formula & space group & theory & entropy of lattice vibrations at 50 K [J/(mol K)] & entropy of lattice vibrations at 100 K [J/(mol K)] & entropy of lattice vibrations at 200 K [J/(mol K)] & entropy of lattice vibrations at 298 K [J/(mol K)] & entropy of lattice vibrations at 600 K [J/(mol K)] & entropy of lattice vibrations at 1000 K [J/(mol K)] \\
\hline
La2MgMnO6 & R-3 & r2SCAN+U & 14 & 51 & 132 & 202 & 353 & 475 \\
SnBeAg₂Te₄ & I4̄2m & r2SCAN+rVV10 & 72.8 & 156.8 & 270.4 & 344.0 & 479.2 & 580.0 \\
RhMn₃S₆ & R3̄ & r²SCAN & 22 & 81 & 198 & 284 & 449 & 575 \\
Cs2LiLa(BO3)2 & Pbcm & r²SCAN & 42 & 107 & 211 & 289 & 457 & 598 \\